formula, symmetry, case, method, remark, result
monoclinic La4GeBi, C2/c, -, r²SCAN, -, ΔE_f -0.74 eV/atom
tetragonal BaAg2Al2, I4/mmm, -, r²SCAN, -, ΔE_f -0.22 eV/atom
monoclinic Ba6PtAs2N, P21/c, -, r²SCAN+rVV10, -, calculated energy gap 0.00 eV
orthorhombic Hg2AgSb, Amm2, -, HSE, -, DOS near E_F (about ±0.2 eV) 0.112 states/eV per atom
FeRuO4, P2/c, -, r²SCAN+U, -, ΔE_f -1.40 eV/atom
MgZrNb2O8, P2, "neutral Nb vacancy (site 2 of 2), 48-atom cell", r²SCAN+D3(BJ), doubtful, calculated widest gap in the density of states around E_F 2.023 eV
Sc4S3, Cmmm, -, r²SCAN, -, "ħω_p (intraband, unscreened) 2.92 eV; lowest of the three principal unscreened plasma energies 2.56 eV; energy of the lowest plasmon mode 13.07 eV; plasmonic quality factor −ε_1/ε_2 at 633 nm 0.52; solar absorptance of an opaque sample 41 %; T_lum (film thickness 10 nm) 41 %"
Ba2PdZn3Ga4, P-4m2, -, r²SCAN, -, "ħω_p (intraband, unscreened) 4.52 eV; lowest of the three principal unscreened plasma energies 3.14 eV; energy of the lowest plasmon mode 10.98 eV; plasmonic quality factor −ε_1/ε_2 at 633 nm 0.53; solar absorptance of an opaque sample 37 %; T_lum (film thickness 10 nm) 29 %"
monoclinic C5FeO5, C2/c, pressure: 1 GPa, HSE06+D3, -, calculated minimum direct band gap 4.868 eV
monoclinic Y2Ti4O11, C2/c, -, r²SCAN, -, Fröhlich polaron coupling constant for holes 5.07; E_bind of the hole polaron 420 meV; mean longitudinal optical phonon energy 77 meV
monoclinic Sr2In3Al, Cm, -, r²SCAN, -, C46 2.1 GPa
monoclinic Hf3WO8, P2, "neutral vacancy on the oxygen sublattice (site 1 of 4), 24-atom simulation cell, with respect to the elemental phases", r²SCAN, -, E_form 5.57 eV
tetragonal Cd5S3Se2, I-4m2, "uniaxial strain ∥ [001]: +2%, transverse dimensions constant", GGA-PBEsol, without LO-TO splitting, maximum zone-center phonon frequency (no LO-TO splitting) 274 1/cm
BiNi2FeO6, R3, at 300 K, r²SCAN+U, -, cutoff frequency for 50% of the phonon heat transport in 100 nm grains 79 1/cm; cutoff frequency for 90% of the phonon heat transport in 100 nm grains 225 1/cm
monoclinic Y2ScIn3Te6, C2/m, -, r²SCAN + SOC, "The undoped crystal's own electrons and holes change the coefficient by 10 μV/K or more up to 10¹⁹ per cm³ at 300 K, up to 10¹⁹ at 600 K and up to 10²⁰ at 900 K, and the second set's often at heavier doping and lower temperature too. Those values, of which some even have their sign reversed, hang on the overlap, and on giving electrons and holes the same relaxation time. r2SCAN can close a real gap. HSE06 gives these bands no gap", undoped electrical conductivity over relaxation time along the third principal axis at 300 K 6.5 ×10¹⁸ per Ω m s; undoped electrical conductivity over relaxation time along the third principal axis at 600 K 9.3 ×10¹⁸ per Ω m s; undoped electrical conductivity over relaxation time along the third principal axis at 900 K 12 ×10¹⁸ per Ω m s
orthorhombic Au7Cu, Cmmm, -, HISS, doubtful: it relaxed to a cell whose proportions differ from the given one's by over 8%, calculated energy gap 0.00 eV
monoclinic FrAgSnCl4F2, C2, -, PET-MAD-S 1.6+D3(BJ) (machine-learned potential), doubtful: the cell and its end members may not have kept one structure, enthalpy of mixing ΔH_mix from the P312 end members FrAgSnF6 and FrAgSnCl6 -33.77 meV atom⁻¹
triclinic Pu2Cl8F, P-1, -, r²SCAN+rVV10, -, hull distance 103 meV atom⁻¹; atomisation energy per atom 3.78 eV/atom; mass per unit volume 4.77 g/cm3; ΔH_f (incl. SOC) -2.092 eV/atom
orthorhombic In4As3P, Pmm2, -, r²SCAN + SOC, "The undoped crystal's own electrons and holes change the coefficient by 10 μV/K or more up to 10¹⁸ per cm³ at 600 K and up to 10¹⁹ at 900 K, and the second set's often at heavier doping and lower temperature too. Those values, of which some even have their sign reversed, hang on the gap, and on giving electrons and holes the same relaxation time. r2SCAN usually makes a gap too narrow. HSE06 gives these bands a gap of 0.59 eV", intrinsic σ/τ at 900 K 0.71 ×10¹⁸ per Ω m s
hexagonal La3BeInS7, P63, -, r²SCAN, -, high-frequency relative permittivity 6.48; ionic contribution to the dielectric constant 11.8; real part of the refractive index 2.55; birefringence Δn 0.008; sub-bandgap reflectance 0.190; α_e 43.2 Å³ per formula unit
rhombohedral Ca3MnI8, R-3m, -, r²SCAN+U+rVV10, -, magnetic ordering temperature in the mean-field approximation 1.9 K; Curie–Weiss temperature -5.6 K; magnon band width 0.39 meV
pseudowollastonite (calcium metasilicate), C2/c, -, r²SCAN, -, C44 69.0 GPa; C55 70.8 GPa; C66 42.1 GPa; C15 4.3 GPa; C25 3.2 GPa; C35 -4.6 GPa
tetragonal MoIr2, I41/amd, -, r²SCAN, -, a 3.881 Å; unit-cell edge length c 23.18 Å; mass per unit volume 18.28 g/cm3; mean distance to the closest neighbouring atom 2.717 Å; separation of the closest pair of atoms 2.715 Å
a-TiO2-Nb2O5 (molar ratio 89.5:10.5), -, -, r²SCAN+rVV10, a learned potential made the glass, mass density ρ_m 4.095 g/cm3; E 119.119 GPa; average cation coordination 5.712; mean bond length 1.956 Å; per-atom formation energy -3.192 eV/atom